Q: What does GLLB-SC give for V2MoO8 (space group Cmm2) (+1.5% uniaxial strain along [100])?
A: The computed band gap is 2.15 eV.

Task: estimate the DFT-PBEsol result for Ba8Sc2Cr4Hf5V2As2O20 (space group P4/mmm) (remark: the magnetic order is undecided).
Answer: net magnetic moment 0.08 μB/atom